DFT results

We ran HSE06 hybrid DFT on Nb substituting for Si (Nb(Si)) in amorphous Si₀.₃₆₃₆N₀.₁₈₁₈O₀.₄₅₄₅ (⟨…⟩ over sites) (remark: this method missed its lab check in oxides; a learned potential made the glass; HSE06 spreads holes too much in silica) and found that its vertical trap level above the valence band edge for q = -1 → 0 is 2.64 eV and its vertical defect level below E_c, charge state -1 to 0 is 2.90 eV.
We ran DFT (PBEsol) on ORb₂S₂Zn₂ in C2/m and found that its mean atomic volume is 21.5 Å^3/atom.
We ran r²SCAN with HSE06 band edges on a vacancy on the Al sublattice (V(Al)) in hexagonal Al₄C₄Si (Wyckoff position 2b at (1/3, 2/3, 0.3)) (remark: further charges may be stable) and found that its no-phonon line energy for hole trapping by the defect in charge state -3 is 1.12 eV, its Franck–Condon relaxation energy on hole trapping by the -3 charge state is 0.44 eV, its classical activation energy for non-radiative capture of a hole by the defect with charge -3 is 0.27 eV and its emission peak energy for radiative hole capture in charge state -3 is 0.68 eV.
When AsFeP in Pmn2₁ is calculated with r2SCAN meta-GGA, the electron effective mass for density of states calculations is 2.3 m0, the N_C (300 K) is 9e+19 cm^-3, the spacing of the two lowest CBs is 0.31 eV, the hole mass is 2.0 m0, the hole density-of-states effective mass is 6.1 m0 and the effective density of states at the valence band edge at 300 K is 3.8e+20 cm^-3.
We ran mBEEF on Al₂As₃B₃Sb₂ in Imm2 (at 16 GPa) and found that its density of states within about 0.2 eV of the Fermi energy is 0.170 states/eV per atom.
When FeLa₄S₁₀Sb₂ in Pbcm is calculated with r²SCAN, corrected for spin-orbit coupling, the formation enthalpy is -1.64 eV/atom.
We ran r2SCAN meta-GGA on Al₃B₄ErO₁₂ in R32 and found that its ordinary refractive index is 1.777 and its index of refraction for c-polarized light is 1.704.
We ran HSE06 hybrid DFT on the (112̄0) face of Al₅PSb₄ in R3m (slab thickness = 8.5 Å) and found that its surface energy per unit area is 0.58 J/m².
We ran r²SCAN+U on Bi₄Mn₃O₁₂Sc in C2 and found that its J_s is 0.55 T.
We ran r2SCAN meta-GGA on CuIn₂Mg₈ in Immm and found that its plasma energy ħω_p is 5.38 eV, its rms electron group velocity at E_F is 8.42 ×10⁵ m/s, its resistivity–mean free path product (ρλ) is 15.2 ×10⁻¹⁶ Ω m², its smallest intraband plasma frequency is 5.17 eV, its maximum Drude plasma frequency is 5.50 eV and its ρλ product along the best axis is 14.9 ×10⁻¹⁶ Ω m².
When the Mg-C pair (Mg(Si)–C(Si)) in β-N₄Si₃ is calculated with r2SCAN meta-GGA, the metastable ε(2-/3-) − E_v is 4.34 eV.
When Ba₂PbPuS₅ in Cmc2₁ is calculated with r²SCAN+rVV10, the formation enthalpy is -1.80 eV/atom.
When Ni4SnSe8 in F-43m is calculated with r2SCAN meta-GGA, the E_F-referenced center of mass of the occupied Se 4p partial DOS is -3.65 eV.
When F₆FeY in R3̄ is calculated with r²SCAN+U, the zz component of the Y electric-field-gradient tensor in its principal axis system is -0.50 ×10²¹ V/m², the η_Q(Y) is 0.00, the zz component of the Fe electric-field-gradient tensor in its principal axis system is -0.22 ×10²¹ V/m², the η_Q(Fe) is 0.00, the zz component of the F electric-field-gradient tensor in its principal axis system is 7.64 ×10²¹ V/m² and the η_Q(F) is 0.09.
We ran GLLB-SC on foordite (Nb₂O₆Sn) (r2SCAN-optimized structure) and found that its calculated minimum direct band gap is 2.75 eV.
We ran r2SCAN meta-GGA on Na4MgGe2Se6 in C2 (remark: signs depend on the cell's orientation) and found that its piezoelectric coefficient e34 is -0.03 C/m² and its piezoelectric coefficient e36 is 0.02 C/m².
We ran r2SCAN meta-GGA on the (11-23) surface of CaCu3Se3 in R-3 and found that its vacuum work function is 4.86 eV.
We ran r2SCAN meta-GGA on CdGa2Se4 in P-42m and found that its wavenumber of the lowest-lying optical phonon at the Brillouin zone centre (negative if imaginary) is 59.63 cm-1.
We ran DD-RSH-CAM on interstitial O in alpha-Ga2O3 in R-3c and found that its ε(2+/+) − E_v is 1.44 eV, its E_c − ε(2+/+) is 4.44 eV, its ε(+/0) − E_v is 2.29 eV, its E_c − ε(+/0) is 3.59 eV, its ε(0/2-) − E_v is 4.55 eV and its E_c − ε(0/2-) is 1.33 eV.
When C₁₅H₁₉CoO in P1̄ is calculated with r²SCAN+rVV10, the average Bader volume per Co atom is 11.2 Å^3, the average Bader volume per H atom is 6.8 Å^3, the average Bader volume per C atom is 9.9 Å^3 and the average Bader volume per O atom is 18.7 Å^3.
When AgPd₂Zr in P4/mmm is calculated with DFT (PBEsol), the calculated E_gap is 0.00 eV.
When Hf₂MnPt₉ in I4/mmm is calculated with PET-OMat-S (machine-learned potential) (remark: not the ground state), the G_Hill is 30.53 GPa, the Young's modulus (Voigt–Reuss–Hill average) is 87.56 GPa, the elastic stiffness constant C11 is 313.3 GPa, the elastic stiffness constant C12 is 168.2 GPa, the elastic stiffness constant C13 is 182.3 GPa and the elastic stiffness constant C33 is 305.5 GPa.
We ran r2SCAN meta-GGA on ClF₄Li in I4̄ and found that its formation enthalpy is -1.46 eV/atom.
When AgAl₂Pt₂Ru in P4̄m2 is calculated with HSE06 hybrid DFT (remark: without LO-TO splitting), the ω_max(Γ) is 327 cm-1.